r²SCAN predicts that cubic Mg4As3 (space group I-43d, cubic) has a unscreened plasma energy of free electrons of 2.66 eV, a lowest plasmon of 16.18 eV, a sunlight absorbed by an opaque piece of 61 %, a daylight through a 10 nm film of 60 % and a mean interband ε2 from 800 to 2500 nm of 15. r²SCAN predicts that monoclinic Ca2RhSi2 (space group C2/m, monoclinic) has a unscreened plasma energy of free electrons of 2.93 eV, a least unscreened plasma energy over polarisations of 1.89 eV, a lowest plasmon of 14.93 eV, a sunlight absorbed by an opaque piece of 52 %, a daylight through a 10 nm film of 32 % and a width of hyperbolic range of 0.00 eV. r²SCAN+rVV10 gives monoclinic Sr6PS2Br3 (space group C2/m, monoclinic) a unscreened plasma energy of free electrons of 3.47 eV, a least unscreened plasma energy over polarisations of 3.40 eV, a lowest plasmon of 1.70 eV, a width of clear window above plasmon of 1.19 eV, a sunlight absorbed by an opaque piece of 60 % and a daylight through a 10 nm film of 94 %. r²SCAN gives tetragonal NbCo2Cu (space group P4/mmm, tetragonal) a unscreened plasma energy of free electrons of 1.85 eV, a least unscreened plasma energy over polarisations of 1.74 eV, a lowest plasmon of 9.52 eV, a sunlight absorbed by an opaque piece of 36 %, a daylight through a 10 nm film of 8 % and a width of hyperbolic range of 0.00 eV. r²SCAN gives orthorhombic CaRh5P2 (space group Immm, orthorhombic) a unscreened plasma energy of free electrons of 3.73 eV, a least unscreened plasma energy over polarisations of 3.04 eV, a lowest plasmon of 19.85 eV, a plasmonic quality −ε1/ε2 at 633 nm of 0.22, a sunlight absorbed by an opaque piece of 40 % and a daylight through a 10 nm film of 24 %. r²SCAN predicts that orthorhombic HfPdSb (space group Pnma, orthorhombic) has a unscreened plasma energy of free electrons of 2.64 eV, a least unscreened plasma energy over polarisations of 2.10 eV, a lowest plasmon of 17.77 eV, a sunlight absorbed by an opaque piece of 50 %, a daylight through a 10 nm film of 27 % and a width of hyperbolic range of 0.00 eV. r²SCAN predicts that hexagonal Y3Mg3CuAgAu (space group P-6, hexagonal) has a unscreened plasma energy of free electrons of 3.88 eV, a least unscreened plasma energy over polarisations of 3.28 eV, a lowest plasmon of 11.77 eV, a plasmonic quality −ε1/ε2 at 633 nm of 0.64, a sunlight absorbed by an opaque piece of 34 % and a daylight through a 10 nm film of 31 %. r²SCAN gives LaPt2As2 (space group I4/mmm) a unscreened plasma energy of free electrons of 5.38 eV, a least unscreened plasma energy over polarisations of 3.90 eV, a lowest plasmon of 11.88 eV, a plasmonic quality −ε1/ε2 at 633 nm of 0.19, a sunlight absorbed by an opaque piece of 42 % and a daylight through a 10 nm film of 36 %. r²SCAN gives tetragonal CaY2In (space group P4/mmm, tetragonal) a unscreened plasma energy of free electrons of 2.79 eV, a least unscreened plasma energy over polarisations of 1.96 eV, a lowest plasmon of 11.89 eV, a plasmonic quality −ε1/ε2 at 633 nm of 0.51, a sunlight absorbed by an opaque piece of 45 % and a daylight through a 10 nm film of 39 %. r²SCAN predicts that orthorhombic Ca3RhSi3 (space group Cmcm, orthorhombic) has a unscreened plasma energy of free electrons of 2.78 eV, a least unscreened plasma energy over polarisations of 1.39 eV, a lowest plasmon of 14.67 eV, a sunlight absorbed by an opaque piece of 52 %, a daylight through a 10 nm film of 29 % and a width of hyperbolic range of 0.26 eV. r²SCAN gives tetragonal Y2ScZnO (space group P4/mmm, tetragonal) a unscreened plasma energy of free electrons of 3.10 eV, a least unscreened plasma energy over polarisations of 2.96 eV, a lowest plasmon of 4.78 eV, a width of clear window above plasmon of 0.00 eV, a sunlight absorbed by an opaque piece of 48 % and a daylight through a 10 nm film of 23 %. r²SCAN predicts that orthorhombic Zr5In2Si2 (space group Cmce, orthorhombic) has a unscreened plasma energy of free electrons of 2.29 eV, a least unscreened plasma energy over polarisations of 1.47 eV, a lowest plasmon of 15.78 eV, a sunlight absorbed by an opaque piece of 47 %, a daylight through a 10 nm film of 25 % and a width of hyperbolic range of 0.00 eV. r²SCAN gives orthorhombic Ta3NiRu2 (space group Cmmm, orthorhombic) a unscreened plasma energy of free electrons of 2.90 eV, a least unscreened plasma energy over polarisations of 2.10 eV, a lowest plasmon of 22.15 eV, a sunlight absorbed by an opaque piece of 42 %, a daylight through a 10 nm film of 19 % and a width of hyperbolic range of 0.00 eV. r²SCAN gives monoclinic Y6SiSe2S3 (space group C2/m, monoclinic) a unscreened plasma energy of free electrons of 4.25 eV, a least unscreened plasma energy over polarisations of 3.98 eV, a lowest plasmon of 1.91 eV, a width of clear window above plasmon of 0.00 eV, a sunlight absorbed by an opaque piece of 46 % and a daylight through a 10 nm film of 66 %. r²SCAN predicts that rhombohedral Zn3Ga4Al (space group R-3m, rhombohedral) has a unscreened plasma energy of free electrons of 10.38 eV, a least unscreened plasma energy over polarisations of 10.22 eV, a lowest plasmon of 13.46 eV, a plasmonic quality −ε1/ε2 at 633 nm of 1.6, a sunlight absorbed by an opaque piece of 11 % and a daylight through a 10 nm film of 10 %. r²SCAN predicts that TiNb2Ga4 (space group I4/mmm) has a unscreened plasma energy of free electrons of 2.24 eV, a lowest plasmon of 16.61 eV, a sunlight absorbed by an opaque piece of 45 %, a daylight through a 10 nm film of 22 %, a width of hyperbolic range of 0.00 eV and a mean interband ε2 from 800 to 2500 nm of 39. r²SCAN gives tetragonal TiPd12In3 (space group P4/mmm, tetragonal) a unscreened plasma energy of free electrons of 3.58 eV, a least unscreened plasma energy over polarisations of 2.25 eV, a plasmonic quality −ε1/ε2 at 633 nm of 0.39, a sunlight absorbed by an opaque piece of 36 %, a daylight through a 10 nm film of 18 % and a width of hyperbolic range of 0.00 eV. r²SCAN gives tetragonal MgAl8 (space group I4/mmm, tetragonal) a unscreened plasma energy of free electrons of 10.41 eV, a lowest plasmon of 15.47 eV, a plasmonic quality −ε1/ε2 at 633 nm of 1.7, a sunlight absorbed by an opaque piece of 10 %, a daylight through a 10 nm film of 8 % and a width of hyperbolic range of 0.00 eV. r²SCAN+rVV10 predicts that monoclinic La4PtAsS2 (space group P2/m, monoclinic) has a unscreened plasma energy of free electrons of 2.23 eV, a least unscreened plasma energy over polarisations of 1.72 eV, a lowest plasmon of 11.63 eV, a sunlight absorbed by an opaque piece of 63 %, a daylight through a 10 nm film of 62 % and a width of hyperbolic range of 0.00 eV. r²SCAN+rVV10 gives PbCl3 (space group Pmmn) a unscreened plasma energy of free electrons of 3.74 eV, a least unscreened plasma energy over polarisations of 0.03 eV, a lowest plasmon of 3.09 eV, an interband onset of 4.71 eV, a width of clear window above plasmon of 1.62 eV and a sunlight absorbed by an opaque piece of 63 %. r²SCAN gives tetragonal Mg5RhIn2 (space group I4/mmm, tetragonal) a unscreened plasma energy of free electrons of 6.42 eV, a least unscreened plasma energy over polarisations of 6.20 eV, a lowest plasmon of 12.44 eV, a plasmonic quality −ε1/ε2 at 633 nm of 1.1, a sunlight absorbed by an opaque piece of 23 % and a daylight through a 10 nm film of 22 %. r²SCAN predicts that cubic MgIrAgZn (space group F-43m, cubic) has a unscreened plasma energy of free electrons of 6.65 eV, a lowest plasmon of 12.52 eV, a plasmonic quality −ε1/ε2 at 633 nm of 0.69, a sunlight absorbed by an opaque piece of 30 %, a daylight through a 10 nm film of 33 % and a mean interband ε2 from 800 to 2500 nm of 28. r²SCAN gives TaNi2 (space group I4/mmm) a unscreened plasma energy of free electrons of 4.26 eV, a least unscreened plasma energy over polarisations of 3.84 eV, a lowest plasmon of 16.99 eV, an interband onset of 0.35 eV, a sunlight absorbed by an opaque piece of 49 % and a daylight through a 10 nm film of 16 %. r²SCAN gives orthorhombic Mn2FeB2 (space group Cmmm, orthorhombic) a unscreened plasma energy of free electrons of 4.28 eV, a least unscreened plasma energy over polarisations of 3.97 eV, a plasmonic quality −ε1/ε2 at 633 nm of 0.25, a sunlight absorbed by an opaque piece of 40 %, a daylight through a 10 nm film of 24 % and a width of hyperbolic range of 0.00 eV.